TiMg2O4 in P-1, #2 / MACE-MPA-0 (machine-learned potential) / conventional cell volume (7 atoms): 84.63 Å³
PbGe2SSe2 in P3m1 / SOGGA11 / conventional cell volume (12 atoms): 266.1 Å³
CdK4P2 in R-3m, #166 / SevenNet-l3i5 (machine-learned potential) / conventional cell volume (hexagonal axes): 769.2 Å³ / number of formula units Z: 3 / volume per atom: 36.63 Å³
AlAgSeS in Cc, #9 / DFT (r2SCAN) / conventional cell volume: 365.3 Å³ / number of atoms in the cell: 16 / volume per atom: 22.83 Å³
Al5Pd2 in C2/c, #15 / DFT (r2SCAN) / conventional cell volume: 444.4 Å³ / number of atoms in the cell: 28
Os3Cr in P63/mmc, #194 / DFT (r2SCAN) / conventional cell volume: 107.4 Å³ / number of atoms in the cell: 8
PbCl2 in Fm-3m / RPBE / conventional cell volume (Z = 4): 372.8 Å³
Al3Cu3Rh2 in P-6m2, #187 / SevenNet-l3i5 (machine-learned potential) / conventional cell volume: 118.4 Å³ / number of formula units Z: 1
Cu2CeSrO4 in C2/m, #12 / r²SCAN+U / conventional cell volume: 275.2 Å³ / number of atoms in the cell: 16
Nb4Ta2C3N3 in P3m1, #156 / rMS-RPBEl / conventional cell volume: 130.6 Å³ / number of atoms in the cell: 12
Ga4NiLa2Ge2 in I4/mmm, #139 / DFT-PBEsol / conventional cell volume (18 atoms): 358.5 Å³ / volume per atom: 19.92 Å³
Zn5Au4K3 in R3m, #160 / r²SCAN+rVV10 / conventional cell volume (hexagonal axes): 750.2 Å³ / number of formula units Z: 3
CdGdCsSe3 in Cmcm, #63 / rVV10 / conventional cell volume (24 atoms): 774.5 Å³ / volume per atom: 32.27 Å³
PtSi3P2 in P1, #1 / PET-OMat-S (machine-learned potential) / conventional cell volume: 208.2 Å³ / number of atoms in the cell: 12
ZnLiSb in P4/nmm, #129 / rev-vdW-DF2 / conventional cell volume: 128.0 Å³ / number of atoms in the cell: 6
L10 RhV / DFT (LDA) / conventional cell volume (2 atoms): 25.80 Å³